Computed values

Crystal, Symmetry, Method, Volume-normalized absorption cross section of a small nanosphere in water (400–700 nm) [μm²/μm³], Volume-normalized absorption cross section of a small nanosphere in water (700–1350 nm) [μm²/μm³]
Ag2La5Pd5, #12, r²SCAN, 19, 7.3